Calculated properties

| Crystal | Symmetry | System | Method | Result |
|---|---|---|---|---|
| ScAuGa2 | Cmcm, no. 63 | - | r²SCAN | bulk modulus 109 GPa |
| MnOF2(11-1) surface | P21/c, no. 14 | F termination above F and MnF, from the bulk band edges | r²SCAN | surface electron affinity 5.49 eV |
| YSc2InN4 | P4mm, no. 99 | +1.5% biaxial strain parallel to (001) | MS0 | computed smallest direct gap 0.960 eV |
| LaCu2Zn4 | I4/mmm, no. 139 | Y substituting for La, site fraction 1/4 | TM | density of states within about 0.4 eV of the Fermi level 0.315 states/eV per atom |